Calculated properties

Calculations on VNiAgO4 [R-3] with r²SCAN+rVV10 yield a cell volume V (hexagonal axes, Z = 6) of 552.3 Å³.

With CHGNet 0.3.0 (machine-learned potential), we obtain for RuWO5 [Pmma] a cell volume V (Z = 2) of 190.9 Å³ and a volume per atom of 13.63 Å³.

With rigid-ion Morse (force field), we obtain for ordered Sn0.5Ge0.5O2 [I41/a] a cell volume V (24 atoms) of 261.2 Å³ and a volume per atom of 10.88 Å³.

With r2SCAN, we obtain for MnCu2Te2 [F-43m] a cell volume V (Z = 16) of 1743 Å³ and a volume per atom of 21.79 Å³.

With PBE0, we obtain for Hg2Zn3S5 [R3m] a cell volume V (hexagonal axes) of 665.7 Å³ and a number of formula units Z of 3.

With MACE-MPA-0 (machine-learned potential), we obtain for Pd2ThGe2 [I4/mmm] a cell volume V of 190.7 Å³, a number of atoms in the cell of 10 and a volume per atom of 19.07 Å³.

With PBEsol, we obtain for LaNi4Ga6 [P-6m2] a cell volume V of 162.6 Å³, a number of atoms in the cell of 11 and a volume per atom of 14.78 Å³.

With r2SCAN, we obtain for CoTiH4 [P4/mmm] a cell volume V (Z = 1) of 36.78 Å³.

With MACE-MPA-0 (machine-learned potential), we obtain for MoCo2 [Fd-3m] a cell volume V (24 atoms) of 288.8 Å³.

With HSE06, we obtain for PdTl6O3 [P-31m] a cell volume V (Z = 1) of 223.5 Å³.

Calculations on Cd4MgTe5 [I-4m2] with r²SCAN+rVV10 yield a cell volume V of 687.8 Å³ and a number of formula units Z of 2.

With PET-OMat-S+D3(BJ) (machine-learned potential), we obtain for NaCl2 [I4/mmm] a cell volume V of 315.3 Å³, a number of formula units Z of 4 and a volume per atom of 26.27 Å³.

With PBEsol, we obtain for TlSbTi2O6 [Amm2] a cell volume V of 251.1 Å³ and a number of atoms in the cell of 20.

With r²SCAN+rVV10, we obtain for TiNiYS5 [P3] a cell volume V (64 atoms) of 1283 Å³ and a volume per atom of 20.05 Å³.

Calculations on ScSrBaSbO6 [Cm] with SevenNet-l3i5 (machine-learned potential) yield a cell volume V of 278.9 Å³, a number of formula units Z of 2 and a volume per atom of 13.94 Å³.

Calculations on ZnAlAsSe [R3m] with SevenNet-0+D3(BJ) (machine-learned potential) yield a cell volume V (hexagonal axes, Z = 3) of 271.7 Å³.